{"formula": "ScZr₃", "sg": "P6₃/mmc", "xc": "r2SCAN, harmonic, at constant volume", "harmonic heat capacity C_V at 298 K (r2SCAN) [J/(mol K)]": 95.6}
{"formula": "ErPt", "sg": "P63/mmc", "xc": "r2SCAN, harmonic, at constant volume", "harmonic heat capacity C_V at 298 K (r2SCAN) [J/(mol K)]": 48.8}
{"formula": "Y₂Zr₃Si₄", "sg": "P2₁/c", "xc": "r2SCAN, harmonic, at constant volume", "harmonic heat capacity C_V at 298 K (r2SCAN) [J/(mol K)]": 203.4}
{"formula": "YScSi₂O₇", "sg": "P2/c", "xc": "r2SCAN, harmonic, at constant volume", "harmonic heat capacity C_V at 298 K (r2SCAN) [J/(mol K)]": 185}
{"formula": "TbSb3Se6", "sg": "P21/m", "xc": "r2SCAN+rVV10, harmonic, at constant volume", "harmonic heat capacity C_V at 298 K (r2SCAN) [J/(mol K)]": 241}
{"formula": "BaAl₂O₄", "sg": "P-31m", "xc": "r2SCAN, harmonic, at constant volume", "harmonic heat capacity C_V at 298 K (r2SCAN) [J/(mol K)]": 123.2}
{"formula": "Ti2CN", "sg": "R-3m", "xc": "r2SCAN, harmonic, at constant volume", "harmonic heat capacity C_V at 298 K (r2SCAN) [J/(mol K)]": 70.4}
{"formula": "Nb3P", "sg": "I-4", "xc": "r2SCAN, harmonic, at constant volume", "harmonic heat capacity C_V at 298 K (r2SCAN) [J/(mol K)]": 90.8}